Calculated properties

CLa3P (space group Cmcm, No. 63) / PBEsol / unit cell volume 468.8 Å³ / number of formula units Z 4
CdFe2Y3 (space group P4/mmm, No. 123) / PET-OMat-S (machine-learned potential) / cell volume (Z = 1) 129.0 Å³
Hg6Se5Te (space group R3, No. 146) / LDA / volume of the unit cell (hexagonal axes) 1045 Å³ / number of atoms in the cell 36
Mo (space group Im-3m, No. 229) / PBE / volume of the conventional unit cell 31.57 Å³ / number of atoms in the cell 2 / volume per atom 15.78 Å³
AlNaTe2 (space group C2, No. 5) / PBEsol / unit cell volume 724.1 Å³ / number of formula units Z 4 / volume per atom 45.26 Å³
InN3Sc2 (space group P-3m1, No. 164) / PBE / conventional cell volume (Z = 1) 72.36 Å³ / volume per atom 12.06 Å³
NaZr2S4 (space group R-3m) / r2SCAN / volume of the conventional unit cell (hexagonal axes, 21 atoms) 450.9 Å³
ordered BeSnP1.5As0.5 (space group C2, No. 5) / r2SCAN / volume of the unit cell 327.0 Å³ / number of atoms in the cell 16
ReV (space group Pm-3m, No. 221) / HSE06 / conventional cell volume (Z = 1) 27.27 Å³ / volume per atom 13.64 Å³
AlLa2Mg3Pt2 (space group Cm, No. 8) / r2SCAN / unit-cell volume 363.2 Å³ / number of formula units Z 2
O3Re (space group R-3m, No. 166) / MACE-MPA-0 (machine-learned potential) / unit cell volume (hexagonal axes, Z = 3) 163.4 Å³
CrGaO6Pd (space group P4_2nm, No. 102) / r2SCAN / unit cell volume 178.6 Å³ / number of formula units Z 2
AlN2Sc (space group C2/m, No. 12) / CHGNet 0.3.0 (machine-learned potential) / unit cell volume 160.2 Å³ / number of formula units Z 4
rhombohedral BaCeO3 / r2SCAN / unit cell volume (hexagonal axes, 30 atoms) 515.1 Å³
CaY2Al9 (space group R-3m) / PBEsol / unit-cell volume (hexagonal axes) 703.9 Å³ / number of atoms in the cell 36
Co2GeMg4O8 (space group I4/mmm, No. 139) / r²SCAN+U / volume of the conventional unit cell 300.0 Å³ / number of atoms in the cell 30